Formula & Space group & System & Theory & Remark & Result & lab value \\
\hline
AgPdTeO$_6$ & #163 & - & r2SCAN & - & width of the magnon spectrum 227 meV & - \\
P6/mmm YSi$_2$(10$\bar{1}$1) on 4H SiC(11$\bar{2}$0) & - & - & r²SCAN+rVV10 & this method failed a lab check: work of separation & interface separation energy 2.09 J/m² & - \\
La$_2$Ag$_2$ZnHgGa$_4$ & #21 & - & PBEsol & - & volume 20.4 Å³ per atom & - \\
LaCrSbO$_6$ & #9 & calculated at 600 K & r²SCAN+U & - & upper cut-off frequency enclosing 50% of the integrated spectral thermal conductivity κ(ω) for 100 nm grains 68 cm^-1; upper cut-off frequency enclosing 90% of the integrated spectral thermal conductivity κ(ω) for 100 nm grains 282 cm^-1 & - \\
Pt3Ge & I4/mcm & holes & r²SCAN with spin–orbit coupling & The undoped crystal's own electrons and holes change the coefficient by 10 μV/K or more up to 10²¹ per cm³ at 300 K, up to 10²¹ at 600 K and up to 10²¹ at 900 K, and the second set's often at heavier doping and lower temperature too. Those values hang on the overlap, and on giving electrons and holes the same relaxation time. HSE06 gives these bands no gap & Seebeck coefficient S at T = 900 K and doping concentration 1e+18 cm⁻³ 18 μV K⁻¹; Seebeck coefficient S at T = 900 K and doping concentration 1e+19 cm⁻³ 19 μV K⁻¹; Seebeck coefficient S at T = 900 K and doping concentration 1e+20 cm⁻³ 24 μV K⁻¹; Seebeck coefficient S at T = 900 K and doping concentration 1e+21 cm⁻³ 59 μV K⁻¹ & - \\
B20 MnSi & #198 & (110) biaxial strain, ε = -1% & PBEsol+DMFT & - & max. long-lived d moment (PM state) 0.635 μB; largest instantaneous d-electron local moment 1.943 μB; quasiparticle mass enhancement 1.776 & - \\
BaPd2Sn2 & C2/m & - & r2SCAN & - & formation energy -0.74 eV per atom & - \\
SnC2N4 & Pn-3m & - & HSE06 & - & minimum optical phonon frequency ω$_{min}$ at the Γ point (imaginary modes negative) -133.8 cm^-1 & - \\
CsEuP$_4$O$_{12}$ & #14 & - & r2SCAN & - & m$_h$* (∥ b) 18 m_e; hole mass 8° off [10$\bar{1}$] 27 m_e; hole mass 6° off [101] 49 m_e & - \\
Mg$_3$Ti$_2$O$_6$ & #12 & - & r²SCAN+U & - & K$_0$ 172 GPa & - \\
AgAuO$_2$ & #10 & superlattice period 1 + 1 & TASK & - & calculated E$_{gap}$ 0.17 eV & - \\
NdCuO2 & R-3m & at 300 K & r2SCAN & - & upper cut-off frequency enclosing 50% of the integrated spectral thermal conductivity κ(ω) for 100 nm grains 66 cm^-1; upper cut-off frequency enclosing 90% of the integrated spectral thermal conductivity κ(ω) for 100 nm grains 175 cm^-1 & - \\
BaSrTi$_2$O$_6$ & #107 & - & r2SCAN & - & ordinary index of refraction n$_o$ (E ⊥ c) 2.378; refractive index for light polarized along the c axis 2.276 & Ba0.5Sr0.5TiO3 (alloy, Pm-3m): refractive index = 2.45 (film, at 470 nm, 298 K), refractive index = 1.97 (film, at 800 nm) \\
LiNdP$_4$N$_8$ & #62 & - & r2SCAN & - & average on-site force constant of Li 78 N/m; average on-site force constant of Nd 162 N/m; average on-site force constant of P 778 N/m; average on-site force constant of N 444 N/m & - \\
GaN & - & C$_\text{Ga}$-F$_\text{N}$ & r2SCAN & - & metastable (2+/+) defect level above the top of the valence band 2.36 eV; metastable (+/0) defect level above the top of the valence band 2.23 eV & - \\
K2SO4 & Pnma & - & PBEsol, harmonic, on the crystal relaxed again in that & - & highest phonon frequency as q → 0 including the nonanalytic term 1166 cm^-1 & - \\
(10$\bar{1}$1)-oriented Zr$_5$FeSb$_3$ surface & #193 & Zr-terminated, with Fe (out of ZrFe) and Sb beneath & r2SCAN & - & WF 3.65 eV & - \\
RbNaCu$_4$Cl$_4$I$_2$ & #6 & - & PET-MAD-S 1.6 (machine-learned potential) & - & volume 25.9 Å³ per atom & - \\
Y2OS2 & P21/c & Cr on Y's site, site 4e at 0.36 0.55 0.25 & HSE06 & - & (2+/0) defect level above the top of the valence band 0.77 eV; (2+/0) defect level below the bottom of the conduction band 2.81 eV; acceptor ionization energy (0/-) 1.31 eV; (0/-) defect level below the bottom of the conduction band 2.28 eV & - \\
Zr$_3$AuP & #63 & - & r2SCAN & - & 4d orbital population per Zr atom (occupied states) 3.1; occupied Zr 4d band center relative to the Fermi level -2.24 eV; 5d orbital population per Au atom (occupied states) 9.4; occupied Au 5d band center relative to the Fermi level -5.38 eV; 3p orbital population per P atom (occupied states) 3.7; occupied P 3p band center relative to the Fermi level -4.07 eV & - \\
GaAlN$_2$ & #122 & - & r2SCAN & - & ρ$_{calc}$ 4.75 g/cc; decomposition energy ΔE$_d$ (compound minus competing phases) 14 meV/atom; atomization energy per atom 5.12 eV per atom & - \\
amorphous ZrO$_2$ with a crystalline Ta$_3$Pt metal gate, interfacial oxygen 2 nm⁻² & - & - & r2SCAN & a learned potential made the glass; this method failed its lab check & WF_eff 3.768 eV & - \\
K$_2$AlTlTe$_4$ & #121 & - & r²SCAN+D3(BJ) & - & formation energy -0.81 eV per atom & - \\
Nb$_3$RhIr$_2$ & #123 & - & r2SCAN & - & partial DOS of Nb 4d states at E$_F$ per eV and Nb atom 0.94; partial DOS of Rh 4d states at E$_F$ per eV and Rh atom 0.42; partial DOS of Ir 5d states at E$_F$ per eV and Ir atom 0.41 & - \\